First-principles data

Ba1 F1 N1 Sr1 (R3m), conduction electrons | HSE06 with spin–orbit coupling | thermopower at 300 K for a doping level of 1e+18 cm⁻³ -375 uV/K | thermopower at 300 K for a doping level of 1e+19 cm⁻³ -190 uV/K | thermopower at 300 K for a doping level of 1e+20 cm⁻³ -105 uV/K | thermopower at 300 K for a doping level of 1e+21 cm⁻³ -52 uV/K
Cu7 Hf6 Zn16 (Fm-3m) | r2SCAN | intermediate principal plasma energy normalized to the largest 1 | integrated solar absorptance A_sol of an optically flat surface 37 % | light transmittance τv of a layer of thickness 10 nm under daylight illumination 23.4 % | −Re(ε)/Im(ε) at a wavelength of 555 nm 0.13 | optical reflectivity at a wavelength of 555 nm 54 % | reflectance difference between polarizations at 555 nm 0 points
Fe4 Sn6 Sr1 (Fmm2) | r2SCAN | elastic constant C44 41.1 GPa | elastic constant C55 44.4 GPa | elastic constant C66 32.1 GPa
cubic CdS (100)/defect chalcopyrite ZnAl2Te4 (100) interface | r2SCAN+rVV10 with HSE06 band edges | valence band lineup (CdS measured from ZnAl2Te4) -1.13 eV | conduction band lineup (CdS measured from ZnAl2Te4) -1.21 eV